Simulation summary

formula	space group	method	result
AlGa3N4 (aluminum gallium nitride)	Pmm2, no. 25	HSE06	volume of the conventional unit cell 88.97 Å³; number of formula units Z 1
BaAl2Sb2O7	R32, no. 155	r²SCAN+rVV10	volume of the conventional unit cell (hexagonal axes, Z = 3) 611.3 Å³
La8Sn5P (lanthanum tin phosphide)	I-4, no. 82	r²SCAN	volume of the conventional unit cell 917.6 Å³; number of atoms in the cell 28
C10Cl8	P21/c	PBEsol+D3(BJ)	volume of the conventional unit cell 582.0 Å³; number of atoms in the cell 36